First-principles data

r²SCAN predicts that CaVO3 in R-3c has a μ0M of 0.22 T and a spin polarization P at the Fermi energy of 100 %.
r2SCAN+U gives MnSn2F11 in C2 an average Bader volume of Mn of 7.7 Å^3, an average Bader volume of Sn of 9.3 Å^3 and an average Bader volume of F of 13.8 Å^3.
r²SCAN predicts that CeNiGa2 in Cmmm has a calculated band-gap energy of 0.0 eV.
HSE06+BSE predicts that As2SO2 in C2 ((001) biaxial strain, ε = +4.5%) has a binding energy of the lowest Q = 0 exciton of 0.726 eV, a lowest optically allowed excitonic transition energy of 3.138 eV and a RI at 589 nm (incl. excitons) of 2.404.
r²SCAN gives BaPdO3 in P6_3cm (remark: without LO-TO splitting) a maximum zone-center phonon frequency (no LO-TO splitting) of 602 1/cm.
r²SCAN predicts that Zr2V3Mn in R-3m has an unscreened Drude plasma energy of 3.13 eV, a minimum Drude plasma frequency over polarization directions of 2.96 eV, a lowest plasmon frequency of 9.37 eV, a localized surface plasmon resonance quality factor −ε1/ε2 at 633 nm of 0.25, a solar absorptance αs (opaque) of 38 % and a light transmittance τv of a 10 nm layer of 18 %.
r²SCAN predicts that In7Ga in Fm-3m has a reflectivity at 450 nm of 90 %, a reflectivity at 550 nm of 89 %, a reflectivity at 633 nm of 90 % and a reflectivity at 650 nm of 90 %.
r²SCAN predicts that GdCuSnSe2S in Cmcm has a barycentre of the filled part of the Sn 5s band referenced to the valence band edge Ev of -5.94 eV, a 5p orbital population per Sn atom (occupied states) of 1.5, a 4p orbital population per Se atom (occupied states) of 4.6, a barycentre of the filled part of the Se 4p band referenced to the valence band edge Ev of -2.74 eV, a 3p orbital population per S atom (occupied states) of 4.8 and a barycentre of the filled part of the S 3p band referenced to the valence band edge Ev of -3.31 eV.